r2SCAN run on orthorhombic Gd2SrO4 (001) surface [Pnma], terminated by O over O and Sr finished: energy of filled surface states above the top of the valence band = 0.25 eV, depth of empty surface states below the conduction band minimum = 0.28 eV, direction-averaged surface stress (tensile positive) = -0.3 N/m
r2SCAN run on Ca4ZrN4 [P-1], (2-21) surface, ending in CaN (out of Ca4ZrN4) over Ca3ZrN3 (out of Ca4ZrN4) and Ca4ZrN4 finished: energy of filled surface states above the top of the valence band = 0.29 eV, depth of empty surface states below the conduction band minimum = 1.17 eV, direction-averaged surface stress (tensile positive) = -0.3 N/m
r2SCAN run on monoclinic Cu3Ga2Se6O18 (001) surface [P2_1/c], terminated by O (out of SeO) over a half layer of O, Se (out of SeO) and 2 O finished: energy of filled surface states above the top of the valence band = 0.30 eV, direction-averaged surface stress (tensile positive) = 0.1 N/m